Computed values

At the DFT-r2SCAN level, Al6AuLa2Ge4 in R-3m shows a 11 component of the elastic stiffness tensor in Voigt notation of 149 GPa, a 12 component of the elastic stiffness tensor in Voigt notation of 49.1 GPa, a 13 component of the elastic stiffness tensor in Voigt notation of 50.7 GPa, a 33 component of the elastic stiffness tensor in Voigt notation of 147 GPa, a 44 component of the elastic stiffness tensor in Voigt notation of 48.9 GPa and a 14 component of the elastic stiffness tensor in Voigt notation of 13.9 GPa.
According to DFT-r2SCAN, InZn4Rh5 in P4/mmm has a 11 component of the elastic stiffness tensor in Voigt notation of 266 GPa, a 12 component of the elastic stiffness tensor in Voigt notation of 151 GPa, a 13 component of the elastic stiffness tensor in Voigt notation of 153 GPa, a 33 component of the elastic stiffness tensor in Voigt notation of 273 GPa, a 44 component of the elastic stiffness tensor in Voigt notation of 106 GPa and a 66 component of the elastic stiffness tensor in Voigt notation of 110 GPa.
At the DFT-r2SCAN level, Zn4Sr5Ba in P4/mmm shows a 11 component of the elastic stiffness tensor in Voigt notation of 43.2 GPa, a 12 component of the elastic stiffness tensor in Voigt notation of 9.9 GPa, a 13 component of the elastic stiffness tensor in Voigt notation of 10.4 GPa, a 33 component of the elastic stiffness tensor in Voigt notation of 37.5 GPa, a 44 component of the elastic stiffness tensor in Voigt notation of 13.1 GPa and a 66 component of the elastic stiffness tensor in Voigt notation of 15.2 GPa.
According to r2SCAN+U+rVV10, NH4Ni(HCO2)Cl2 in C2/c has a 44 component of the elastic stiffness tensor in Voigt notation of 10.1 GPa, a 55 component of the elastic stiffness tensor in Voigt notation of 12.7 GPa, a 66 component of the elastic stiffness tensor in Voigt notation of 12.7 GPa, a 15 component of the elastic stiffness tensor in Voigt notation of -6.0 GPa, a 25 component of the elastic stiffness tensor in Voigt notation of -5.0 GPa and a 35 component of the elastic stiffness tensor in Voigt notation of -17.8 GPa.
At the r2SCAN+U level, TiVMo2O6 in R3 shows a 11 component of the elastic stiffness tensor in Voigt notation of 285 GPa, a 12 component of the elastic stiffness tensor in Voigt notation of 149 GPa, a 13 component of the elastic stiffness tensor in Voigt notation of 155 GPa, a 33 component of the elastic stiffness tensor in Voigt notation of 261 GPa, a 44 component of the elastic stiffness tensor in Voigt notation of 101 GPa and a 14 component of the elastic stiffness tensor in Voigt notation of -13.5 GPa.
At the DFT-r2SCAN level, SrP2O6 in P21/c shows a 11 component of the elastic stiffness tensor in Voigt notation of 107 GPa, a 12 component of the elastic stiffness tensor in Voigt notation of 30.2 GPa, a 13 component of the elastic stiffness tensor in Voigt notation of 24.4 GPa, a 22 component of the elastic stiffness tensor in Voigt notation of 90.6 GPa, a 23 component of the elastic stiffness tensor in Voigt notation of 29.9 GPa and a 33 component of the elastic stiffness tensor in Voigt notation of 80.6 GPa.
At the DFT-r2SCAN level, IrYH6 in R-3m shows a 11 component of the elastic stiffness tensor in Voigt notation of 172 GPa, a 12 component of the elastic stiffness tensor in Voigt notation of 45.3 GPa, a 13 component of the elastic stiffness tensor in Voigt notation of 46.2 GPa, a 33 component of the elastic stiffness tensor in Voigt notation of 151 GPa, a 44 component of the elastic stiffness tensor in Voigt notation of 35.2 GPa and a 14 component of the elastic stiffness tensor in Voigt notation of 2.6 GPa.
At the r2SCAN+rVV10 level, C24H46Cl2P2Pd in P-1 shows a 24 component of the elastic stiffness tensor in Voigt notation of 0.9 GPa, a 25 component of the elastic stiffness tensor in Voigt notation of 1.4 GPa, a 26 component of the elastic stiffness tensor in Voigt notation of -3.8 GPa, a 34 component of the elastic stiffness tensor in Voigt notation of -0.2 GPa, a 35 component of the elastic stiffness tensor in Voigt notation of 0.8 GPa and a 36 component of the elastic stiffness tensor in Voigt notation of -1.1 GPa.